Simulation summary

At the r2SCAN level, Co₂Ni₅Pt in Pbam shows an absolute local spin moment on Co including SOC of 2.02 Bohr magnetons, an absolute local spin moment on Ni including SOC of 0.85 Bohr magnetons, an absolute local spin moment on Pt including SOC of 0.40 Bohr magnetons and a total spin moment (SOC included) of 8.08 μB per formula unit.
At the r²SCAN+D4 level, In₂AlGaSe₆ in R3m shows an electron effective mass m* of 0.16 m_0.
According to r²SCAN+rVV10, Pb2I3Br in P63mc has a ΔH_f of -0.80 eV/atom.
At the r2SCAN level, BaSr(CO₃)₂ in C2/c shows an effective mass of holes in the b direction of 2.2 m_0, an effective hole mass m_h parallel to [101] of 2.4 m_0 and a m_h* at 14° from [101̄] of 13 m_0.